Calculated properties

Compound & Symmetry & Functional & Result \\
\hline
CoPdS2 & Pmmm & r²SCAN & volume of the unit cell (Z = 1) 70.60 Å³; volume per atom 17.65 Å³ \\
SrMnSb2 & P4/nmm & r²SCAN & volume of the unit cell 227.8 Å³; number of formula units Z 2 \\
Ba5Fe8Co2As10 & I4/m & r²SCAN & volume of the unit cell (50 atoms) 1065 Å³; volume per atom 21.30 Å³ \\
HgTi3N2 & P6_3/mmc & r²SCAN & volume of the unit cell (12 atoms) 151.3 Å³ \\
WAg2Ni & Pmmm & LDA & volume of the unit cell 57.51 Å³; number of formula units Z 1 \\
Ge2Sb2Se5 & Cm & r²SCAN & volume of the unit cell 486.6 Å³; number of formula units Z 2 \\
CeCd2O2F4 & P-3m1 & r²SCAN+rVV10 & volume of the unit cell 117.4 Å³; number of formula units Z 1 \\
Na2Ga2S3Se & C2 & HISS & volume of the unit cell 376.4 Å³; number of formula units Z 2 \\
V5Cu & Cmmm & r²SCAN+rVV10 & volume of the unit cell 154.2 Å³; number of atoms in the cell 12 \\
HfNbSn2O8 & P-4m2 & MACE-MPA-0 (machine-learned potential) & volume of the unit cell (Z = 1) 141.5 Å³ \\
YIn3O6 & P6/mmm & r²SCAN & volume of the unit cell 271.2 Å³; number of atoms in the cell 20; volume per atom 13.56 Å³ \\
Cu2ZnGeTe4 & I-4 & GGA-PBEsol & volume of the unit cell (16 atoms) 425.1 Å³ \\
SrLa5In6 & Immm & MACE-MPA-0 (machine-learned potential) & volume of the unit cell (24 atoms) 751.5 Å³ \\
W4Mo & I4/m & r²SCAN & volume of the unit cell (10 atoms) 158.5 Å³ \\
Ta2ZrC3 & I4/mmm & GGA-PBEsol & volume of the unit cell 137.7 Å³; number of atoms in the cell 12 \\
ThY & Pm-3m & GGA-PBEsol & volume of the unit cell 61.61 Å³; number of atoms in the cell 2; volume per atom 30.81 Å³ \\